1. ScHfZr₃ (Cm, No. 8): rev-vdW-DF2 unit cell volume 226.2 Å³, number of formula units Z 2
2. Sr2Ir (Fm-3m): TM cell volume 372.5 Å³, number of atoms in the cell 12, volume per atom 31.04 Å³
3. MgIn₆Ga₂ (Immm, No. 71): DFT (r2SCAN) conventional cell volume 437.2 Å³, number of atoms in the cell 18
4. HfTa₃C₄ (P4̄3m, No. 215): DFT (PBEsol) unit cell volume (8 atoms) 113.4 Å³
5. Mn₂FeSn (F4̄3m, No. 216): optB88-vdW volume of the conventional unit cell (Z = 4) 225.4 Å³
6. Ti₃Co₂Cu₃ (P6̄2m, No. 189): DFT (r2SCAN) unit cell volume 105.7 Å³, number of atoms in the cell 8
7. Ba₃Si₂ (P4₃2₁2, No. 96): DFT (PBEsol) cell volume (Z = 4) 648.4 Å³
8. Pb₂Al₂O₅ (C2/c, No. 15): DFT (r2SCAN) cell volume 562.3 Å³, number of formula units Z 4, volume per atom 15.62 Å³
9. Ge5Si (Imm2): GFN1-xTB (tight binding) unit cell volume 287.2 Å³, number of formula units Z 2
10. Pb₂SeTe (Pmm2, No. 25): DFT (PBEsol) cell volume 125.0 Å³, number of formula units Z 1
11. NaMnCl₃ (Pnma, No. 62): r2SCAN+U unit cell volume (Z = 4) 441.6 Å³
12. layered hexagonal ScN: PET-MAD-S 1.6 (machine-learned potential) unit cell volume 53.27 Å³, number of formula units Z 2, volume per atom 13.32 Å³